First-principles data

MgHgO₂ (R-3m, No. 166), self-localized hole; r²SCAN (remark: no self-trapped carrier was found); self-trapping energy EST: 0.00 eV